First-principles data

CrCoY$_{2}$O$_{6}$ [P2$_{1}$/c], (11$\bar{3}$) slab, top layer 3 O, then O / r2SCAN+U / moment within spheres of topmost atoms (Cr) 2.29 μB
LaBi3Se6 [P21/m] / r2SCAN+rVV10 shifted to the HSE06 gap / refractive index at long wavelengths 3.41 / electronic permittivity 11.7 / refractive index at 589 nm 4.31 / birefringence at long wavelengths 0.105 / birefringence at 589 nm 0.224 / onset of direct absorption at 1 per μm 1.79 eV
Al$_{2}$In$_{2}$SbAs$_{3}$ [P$\bar{4}$m2], uniaxial strain ε = -0.75% along [001] / DFT-HSE06 / lattice constant a 4.253 Å / lattice constant c 11.90 Å / density 4.859 g/cm³ / mean distance to the nearest neighbour 2.566 Å / shortest distance from As to its first shell of neighbours 2.497 Å / longest distance from As to its first shell of neighbours 2.636 Å
Pt$_{5}$Pd$_{2}$Mg [I4/mmm] / DFT-r2SCAN / resistivity times mean free path along worst axis 14.2 ×10⁻¹⁶ Ω m²
MoTe2 [P-6m2] / r2SCAN+rVV10 / mean on site force constant (Mo) 269 N/m / mean on site force constant (Te) 160 N/m
LaNiZnSn2 [P4/nmm] / PBEsol+SOC / plasma energy 4.0 eV / root mean square Fermi speed 0.58 ×10⁶ m/s / states of both spins at Fermi level 0.38 per eV per atom / electron phonon coupling lambda 0.30 / transport electron phonon coupling 0.29 / phonon energy below which half of the transport coupling lies 11 meV
BPS$_{4}$ [I222], free holes / HSE06+SOC / Seebeck coefficient at 600 K (doping 1e+18 per cm³) 716 μV/K / Seebeck coefficient at 600 K (doping 1e+19 per cm³) 518 μV/K / Seebeck coefficient at 600 K (doping 1e+20 per cm³) 321 μV/K / Seebeck coefficient at 600 K (doping 1e+21 per cm³) 133 μV/K
ZrNa$_{2}$Cl$_{6}$ [R$\bar{3}$] / r2SCAN+rVV10 / exfoliation energy 9.7 meV/Å² / exfoliation energy 43 meV/atom / layer ionisation energy 8.56 eV / layer electron affinity 4.26 eV / layer thickness between outermost nuclei 2.84 Å